[r2SCAN meta-GGA] LaO3 (space group Cmcm): energy of formation = -2.34 eV/atom
[GGA-PBEsol] orthorhombic PbS2Se3Sn4 (space group Imm2): energy of formation = -0.47 eV/atom
[GGA-PBEsol] Heusler Pd2ScSn: energy of formation = -0.91 eV/atom
[DFT-LDA] orthorhombic Bi3SbTi4Zr4 (space group Amm2) (remark: doubtful: it includes the strain energy of another functional's geometry): energy of formation = -0.31 eV/atom
[r2SCAN meta-GGA] tetragonal GeHfNi5 (space group P4/mmm): energy of formation = -0.34 eV/atom
[HSE06 hybrid DFT] rhombohedral Mg2NiO5Zn2 (space group R-3m): energy of formation = -1.98 eV/atom
[r2SCAN meta-GGA] orthorhombic P3V (space group Imm2): energy of formation = -0.39 eV/atom
[PET-OMat-S (machine-learned potential)] orthorhombic BeNNa (space group Cmce): energy of formation = -0.65 eV/atom
[r²SCAN+rVV10] rhombohedral CePu3Rb4S8 (space group R-3m): energy of formation = -2.00 eV/atom
[r²SCAN+rVV10] Y3Zr3FeSb2 (space group P-62m), statistically disordered mixed crystal (remark: The cell didn't keep the structure that is given, since the atoms of one kind of site moved 0.24 Å together, so its values are those of a distorted form): energy of formation = -0.53 eV/atom
[MS2] Pb2CdSnSe2S2 (space group Pm), 1 + 1 superlattice (remark: doubtful: it includes the strain energy of another functional's geometry): energy of formation = -0.48 eV/atom
[r²SCANh] tetragonal Ba4O12TiZr3 (space group I4mm): energy of formation = -3.56 eV/atom
[GGA-PBEsol] tetragonal In4O3 (space group I4/mmm): energy of formation = -0.76 eV/atom
[r2SCAN meta-GGA] tetragonal Ga4La2ScZn3 (space group P-4m2): energy of formation = -0.58 eV/atom
[vdW-DF3-opt2] pyrochlore O7Sn2Ta2: energy of formation = -2.40 eV/atom
[GGA-PBEsol] trigonal C2NbTa (space group P3m1): energy of formation = -0.02 eV/atom
[r²SCAN+rVV10] orthorhombic Sc2Se2Te (space group Immm): energy of formation = -1.76 eV/atom
[r2SCAN meta-GGA] monoclinic AgF3Ge (space group P2_1/c): energy of formation = -1.93 eV/atom
[r2SCAN meta-GGA] ZrCu2Ge2 (space group I4/mmm): energy of formation = -0.32 eV/atom
[r²SCAN+rVV10] monoclinic Ce2K3S6Zr (space group C2/m): energy of formation = -1.98 eV/atom
[MACE-MPA-0 (machine-learned potential)] triclinic C4NbW2Zr (space group P-1): energy of formation = -0.28 eV/atom
[r2SCAN meta-GGA] cubic Mg6O8Si (space group Fm-3m): energy of formation = -2.98 eV/atom
[r2SCAN meta-GGA] rhombohedral BiO3Rb (space group R-3): energy of formation = -1.26 eV/atom
[r2SCAN meta-GGA] tetragonal Ce2Fe2O3S2 (space group I4/mmm): energy of formation = -2.30 eV/atom